Computed values

## Hf5Zr [P-62m, No. 189]
DFT-r2SCAN results
mean interband ε2 from 800 to 2500 nm: 32

## MgAu4In [Cmmm, No. 65]
DFT-r2SCAN results
mean interband ε2 from 800 to 2500 nm: 32